Simulation summary

We ran r2SCAN meta-GGA on Ti3ZnB4 (Pmmm) and found that its distance to the convex hull is 14 meV atom⁻¹, its cohesive energy (E_coh) is 5.93 eV per atom, its DOS at the Fermi level is 0.18 per eV per atom, its band-structure Sommerfeld coefficient γ_band is 3.44 mJ/(mol K²) and its crystallographic density D_x is 5.17 g cm⁻³.
When Hf2MoSiC4 (P3m1) (+1.5% uniaxial strain parallel to [1-100]) is calculated with PBEsol+DMFT, the Sommerfeld coefficient is 5.576 mJ/(mol K²).
When ScTiSbO6 (P-31c) is calculated with r2SCAN meta-GGA, the entropy of lattice vibrations at 50 K is 6.3 J/(mol K), the entropy of lattice vibrations at 100 K is 28.8 J/(mol K), the entropy of lattice vibrations at 200 K is 89.1 J/(mol K), the entropy of lattice vibrations at 298 K is 147.6 J/(mol K), the entropy of lattice vibrations at 600 K is 279.9 J/(mol K) and the entropy of lattice vibrations at 1000 K is 387.9 J/(mol K).
When BaNi2Al9 (P6/mmm) is calculated with r2SCAN meta-GGA, the constant-volume heat capacity at 50 K is 49 J/(mol K), the constant-volume heat capacity at 100 K is 144 J/(mol K), the constant-volume heat capacity at 200 K is 238 J/(mol K), the constant-volume heat capacity at 298 K is 268 J/(mol K), the constant-volume heat capacity at 600 K is 290 J/(mol K) and the constant-volume heat capacity at 1000 K is 296 J/(mol K).
When Ca2Pd3P4 (I4/mmm) is calculated with r2SCAN meta-GGA, the distance to the convex hull is 150 meV atom⁻¹, the cohesive energy (E_coh) is 4.13 eV per atom, the DOS at the Fermi level is 0.37 per eV per atom, the band-structure Sommerfeld coefficient γ_band is 7.74 mJ/(mol K²) and the crystallographic density D_x is 5.32 g cm⁻³.
When SrYPdSe3 (Cmcm) is calculated with r2SCAN meta-GGA, the distance to the convex hull is 92 meV atom⁻¹, the cohesive energy (E_coh) is 4.63 eV per atom, the DOS at the Fermi level is 0.64 per eV per atom, the band-structure Sommerfeld coefficient γ_band is 9.06 mJ/(mol K²) and the crystallographic density D_x is 5.81 g cm⁻³.
We ran r2SCAN meta-GGA on La2Cu3Ga4Ge (P-4m2) and found that its distance to the convex hull is 64 meV atom⁻¹, its cohesive energy (E_coh) is 4.00 eV per atom, its DOS at the Fermi level is 0.36 per eV per atom, its band-structure Sommerfeld coefficient γ_band is 8.5 mJ/(mol K²) and its crystallographic density D_x is 7.29 g cm⁻³.
We ran PBEsol+DMFT on NbRu2Zn (Fm-3m) and found that its Sommerfeld coefficient is 9.116 mJ/(mol K²).
We ran r²SCAN+rVV10 on La6CTe5 (C2/m) and found that its distance to the convex hull is 29 meV atom⁻¹, its cohesive energy (E_coh) is 5.36 eV per atom, its DOS at the Fermi level is 0.57 per eV per atom, its band-structure Sommerfeld coefficient γ_band is 16.1 mJ/(mol K²), its crystallographic density D_x is 6.50 g cm⁻³ and its spin-orbit-corrected formation energy per atom is -1.559 eV per atom.
When Fe5Ni2 (I4/mmm) is calculated with r2SCAN meta-GGA, the distance to the convex hull is 46 meV atom⁻¹, the cohesive energy (E_coh) is 4.69 eV per atom, the DOS at the Fermi level is 0.83 per eV per atom, the band-structure Sommerfeld coefficient γ_band is 13.72 mJ/(mol K²) and the crystallographic density D_x is 8.21 g cm⁻³.
When Y4ZnSeS2 (P2/m) is calculated with r2SCAN meta-GGA, the distance to the convex hull is 34 meV atom⁻¹, the cohesive energy (E_coh) is 5.02 eV per atom, the DOS at the Fermi level is 0.36 per eV per atom, the band-structure Sommerfeld coefficient γ_band is 6.80 mJ/(mol K²) and the crystallographic density D_x is 5.13 g cm⁻³.
We ran r2SCAN meta-GGA on NbPt12Al3 (P4/mmm) and found that its distance to the convex hull is 2 meV atom⁻¹, its cohesive energy (E_coh) is 6.07 eV per atom, its DOS at the Fermi level is 0.45 per eV per atom, its band-structure Sommerfeld coefficient γ_band is 17.1 mJ/(mol K²), its crystallographic density D_x is 17.43 g cm⁻³ and its spin-orbit-corrected formation energy per atom is -0.712 eV per atom.
When Ta3Fe3Ni3Al2Ga (Imm2) is calculated with PBEsol+DMFT, the Sommerfeld coefficient is 43.91 mJ/(mol K²).
We ran r2SCAN meta-GGA on NaLiS (P4/nmm) and found that its entropy of lattice vibrations at 50 K is 4.2 J/(mol K), its entropy of lattice vibrations at 100 K is 20.1 J/(mol K), its entropy of lattice vibrations at 200 K is 52.5 J/(mol K), its entropy of lattice vibrations at 298 K is 77.4 J/(mol K), its entropy of lattice vibrations at 600 K is 126.0 J/(mol K) and its entropy of lattice vibrations at 1000 K is 163.5 J/(mol K).
When Sr2AuZn (P21/m) is calculated with r2SCAN meta-GGA, the distance to the convex hull is 5 meV atom⁻¹, the cohesive energy (E_coh) is 2.64 eV per atom, the DOS at the Fermi level is 0.63 per eV per atom, the band-structure Sommerfeld coefficient γ_band is 5.92 mJ/(mol K²), the crystallographic density D_x is 5.99 g cm⁻³ and the spin-orbit-corrected formation energy per atom is -0.528 eV per atom.
We ran PET-OMat, harmonic, on a structure that the potential relaxed and DFT didn't on BaRu2O5 (R3m) and found that its MLIP ratio of the top to the bottom of the first phonon gap (1 if gapless) is 1.03, its ZPE (MLIP) is 58.7 meV atom⁻¹ and its vibrational contribution to the entropy at T = 298 K (ML potential) is 176.8 J/(mol K).
When CoSn (P6/mmm) is calculated with r2SCAN meta-GGA, the specific heat c at T = 300 K is 0.275 kJ/(kg K) and the electronic specific heat C_el is 0.8 J/(mol K).
When C32H16CuF12N8Sb2 (P-1) is calculated with r²SCAN+rVV10, the distance to the convex hull is 233 meV atom⁻¹, the cohesive energy (E_coh) is 5.30 eV per atom, the DOS at the Fermi level is 0.11 per eV per atom, the band-structure Sommerfeld coefficient γ_band is 18.5 mJ/(mol K²), the crystallographic density D_x is 2.24 g cm⁻³ and the spin-orbit-corrected formation energy per atom is -0.467 eV per atom.
We ran PBEsol+DMFT on HfCoGa5 (P4/mmm) and found that its Sommerfeld coefficient is 6.111 mJ/(mol K²).
When Nb5VMo4 (P4/mmm) is calculated with r2SCAN meta-GGA, the distance to the convex hull is 26 meV atom⁻¹, the cohesive energy (E_coh) is 6.03 eV per atom, the DOS at the Fermi level is 0.76 per eV per atom, the band-structure Sommerfeld coefficient γ_band is 17.9 mJ/(mol K²) and the crystallographic density D_x is 9.01 g cm⁻³.
We ran r2SCAN meta-GGA on ZrSn3O8 (Pmmm) and found that its lowest optical phonon frequency at Γ (imaginary shown as negative) is 69.78 cm^-1, its average linear thermal expansion coefficient at 300 K is 2.751 ppm/°C, its macroscopic Grüneisen parameter at 300 K is 0.673, its heat capacity at 300 K under constant pressure is 224.0 J/(mol K) and its entropy at 298.15 K is 215.0 J/(mol K).
When PtCuAu3 (C2/c) is calculated with r2SCAN meta-GGA, the distance to the convex hull is 64 meV atom⁻¹, the cohesive energy (E_coh) is 3.98 eV per atom, the DOS at the Fermi level is 0.32 per eV per atom, the band-structure Sommerfeld coefficient γ_band is 3.75 mJ/(mol K²), the crystallographic density D_x is 17.65 g cm⁻³ and the spin-orbit-corrected formation energy per atom is -0.014 eV per atom.
When Zr2Si (I4/mcm) is calculated with r²SCAN, quasi-harmonic to first order, at constant pressure, with the electrons' part, if any, the heat capacity at constant pressure at 300 K (r2SCAN) is 69.9 J/(mol K).
When Zr4PTe5 (C2/m) is calculated with r²SCAN+rVV10, the distance to the convex hull is 15 meV atom⁻¹, the cohesive energy (E_coh) is 5.18 eV per atom, the DOS at the Fermi level is 0.31 per eV per atom, the band-structure Sommerfeld coefficient γ_band is 7.4 mJ/(mol K²), the crystallographic density D_x is 6.46 g cm⁻³ and the spin-orbit-corrected formation energy per atom is -1.176 eV per atom.
We ran r2SCAN meta-GGA on Ba4InSn (C2/c) and found that its distance to the convex hull is 83 meV atom⁻¹, its cohesive energy (E_coh) is 2.82 eV per atom, its DOS at the Fermi level is 0.41 per eV per atom, its band-structure Sommerfeld coefficient γ_band is 5.82 mJ/(mol K²), its crystallographic density D_x is 4.36 g cm⁻³ and its spin-orbit-corrected formation energy per atom is -0.524 eV per atom.
We ran PBEsol+DMFT on Cr2N (Pbcn) and found that its Sommerfeld coefficient is 14.733 mJ/(mol K²).
We ran r2SCAN meta-GGA on Y4CrGa12 (Im-3m) and found that its distance to the convex hull is 34 meV atom⁻¹, its cohesive energy (E_coh) is 3.72 eV per atom, its DOS at the Fermi level is 0.33 per eV per atom, its band-structure Sommerfeld coefficient γ_band is 13.3 mJ/(mol K²) and its crystallographic density D_x is 6.47 g cm⁻³.
When ScAg2Au (I-4m2) is calculated with r2SCAN meta-GGA, the distance to the convex hull is 73 meV atom⁻¹, the cohesive energy (E_coh) is 3.69 eV per atom, the DOS at the Fermi level is 0.44 per eV per atom, the band-structure Sommerfeld coefficient γ_band is 4.16 mJ/(mol K²), the crystallographic density D_x is 10.55 g cm⁻³ and the spin-orbit-corrected formation energy per atom is -0.400 eV per atom.
When ZrRu2Si2 (I4/mmm) is calculated with PBEsol+DMFT, the Sommerfeld coefficient is 4.250 mJ/(mol K²).
When Cu2Au6Zn (P42/mnm) is calculated with r2SCAN meta-GGA, the distance to the convex hull is 5 meV atom⁻¹, the cohesive energy (E_coh) is 3.40 eV per atom, the DOS at the Fermi level is 0.32 per eV per atom, the band-structure Sommerfeld coefficient γ_band is 6.66 mJ/(mol K²), the crystallographic density D_x is 16.05 g cm⁻³ and the spin-orbit-corrected formation energy per atom is -0.096 eV per atom.
We ran r2SCAN meta-GGA on Mn5P4 (I4/m) and found that its distance to the convex hull is 52 meV atom⁻¹, its cohesive energy (E_coh) is 3.80 eV per atom, its DOS at the Fermi level is 0.57 per eV per atom, its band-structure Sommerfeld coefficient γ_band is 12.15 mJ/(mol K²) and its crystallographic density D_x is 4.84 g cm⁻³.
We ran r2SCAN meta-GGA on Pd6PtAu3 (Pbam) and found that its distance to the convex hull is 47 meV atom⁻¹, its cohesive energy (E_coh) is 4.09 eV per atom, its DOS at the Fermi level is 1.00 per eV per atom, its band-structure Sommerfeld coefficient γ_band is 23.6 mJ/(mol K²), its crystallographic density D_x is 15 g cm⁻³ and its spin-orbit-corrected formation energy per atom is -0.039 eV per atom.